Q: What does DFT-r2SCAN give for rhombohedral Sn10PtPd4 in R-3m, #166?
A: The unscreened plasma energy of the conduction electrons is 5.95 eV, the smallest eigenvalue of the unscreened plasma frequency tensor is 5.59 eV, the position of the lowest plasmon resonance is 13.35 eV, the plasmonic quality factor −ε1/ε2 at 633 nm is 0.14, the solar absorptivity of the opaque material is 34 % and the daylight transmittance of a 10 nm film is 16 %.

Q: What does r²SCAN+U give for triclinic Cu2TiV3P6O24 in P1, #1?
A: The spin polarization P of the electric current is 100 %.

Q: What does DFT-r2SCAN give for orthorhombic RhNiYLa in Amm2, #38?
A: The shear modulus of elasticity is 22.0 GPa, the Young's modulus E is 60.4 GPa, the lateral contraction ratio ν is 0.37, the calculated density is 7.40 g cm⁻³, the modulus of hydrostatic compression is 77.0 GPa and the elastic anisotropy (universal index) is 1.4.

Q: What does r²SCAN+rVV10 shifted to the HSE06 gap give for orthorhombic LaRbTeCl2 in Cmcm, #63?
A: The long-wavelength limit of the optical refractive index n∞ is 2.09, the high-frequency dielectric constant ε∞ is 4.36, the index of refraction n for 589 nm light is 2.22, the long-wavelength Δn is 0.289, the birefringence at 589 nm is 0.406 and the photon energy hν at the 1 per micron onset of direct absorption is 1.88 eV.